Calculated properties

When Zn0.875Cd0.125Te/Al0.625Ga0.375Sb on InAs(110) is calculated with HSE06 + spin-orbit coupling, the VBO (first layer relative to the second layer) is -0.548 eV, the theoretical bandgap of the first layer is 1.850 eV and the theoretical bandgap of the second layer is 1.227 eV.
When the junction between strontium hafnate and lanthanum scandate, strained to BaSnO3 (001) is calculated with a dielectric-dependent hybrid + spin-orbit coupling, the VBO (first layer relative to the second layer) is -0.521 eV, the theoretical bandgap of the first layer is 6.383 eV and the theoretical bandgap of the second layer is 6.044 eV.
When the junction between Sr0.5Pb0.5TiO3 and SrZr0.5Sn0.5O3, strained to KTa0.5Nb0.5O3 (001) is calculated with a dielectric-dependent hybrid + spin-orbit coupling, the VBO (first layer relative to the second layer) is 1.621 eV, the theoretical bandgap of the first layer is 2.620 eV and the theoretical bandgap of the second layer is 6.782 eV.
We ran HSE06 + spin-orbit coupling on the junction between gallium antimonide and In0.0625Al0.1875Ga0.75As0.375Sb0.625, strained to In0.85Ga0.15As (001) and found that its VBO (first layer relative to the second layer) is 0.289 eV and its theoretical bandgap of the first layer is 0.661 eV.
When the junction between Hg0.1875Zn0.8125S and In0.375Ga0.625P, strained to Hg0.1875Zn0.8125S (110) is calculated with HSE06 + spin-orbit coupling, the VBO (first layer relative to the second layer) is -0.965 eV, the theoretical bandgap of the first layer is 2.549 eV and the theoretical bandgap of the second layer is 1.734 eV.
When the junction between MgS0.4375Te0.5625 and AlAs0.0625Sb0.9375, strained to InAs (110) is calculated with HSE06 + spin-orbit coupling, the VBO (first layer relative to the second layer) is -1.513 eV, the theoretical bandgap of the first layer is 2.823 eV and the theoretical bandgap of the second layer is 1.426 eV.
When the junction between Zn0.4375Mg0.5625Te and aluminum antimonide, strained to Zn0.4375Mg0.5625Te (110) is calculated with HSE06 + spin-orbit coupling, the VBO (first layer relative to the second layer) is -0.967 eV, the theoretical bandgap of the first layer is 2.45 eV and the theoretical bandgap of the second layer is 1.38 eV.
When the junction between Al0.875Ga0.125As0.75P0.25 and germanium, strained to Ge (110) is calculated with HSE06 + spin-orbit coupling, the VBO (first layer relative to the second layer) is -1.255 eV, the theoretical bandgap of the first layer is 1.979 eV and the theoretical bandgap of the second layer is 0.716 eV.
We ran a dielectric-dependent hybrid + spin-orbit coupling on Ba0.5Sr0.5Hf0.5Ge0.5O3/La0.5Bi0.5Al0.25Sc0.75O3 on KNbO3(001) and found that its VBO (first layer relative to the second layer) is -1.024 eV, its theoretical bandgap of the first layer is 6.757 eV and its theoretical bandgap of the second layer is 4.114 eV.